First-principles data

* La(SH)2Br (P2_1/m): r²SCAN Bader volume averaged over La sites 20.8 Å³, Bader volume averaged over H sites 7.6 Å³, Bader volume averaged over S sites 25.6 Å³, Bader volume averaged over Br sites 35.5 Å³
* BaYAg2 (P4/mmm): r²SCAN Bader volume averaged over Ba sites 29.8 Å³, Bader volume averaged over Y sites 17.5 Å³, Bader volume averaged over Ag sites 33.0 Å³
* Ni5Ga6 (Immm): r²SCAN Bader volume averaged over Ni sites 12.3 Å³, Bader volume averaged over Ga sites 12.9 Å³
* LaCr2C2 (Fddd): r²SCAN Bader volume averaged over La sites 19.7 Å³, Bader volume averaged over Cr sites 10.1 Å³, Bader volume averaged over C sites 13.3 Å³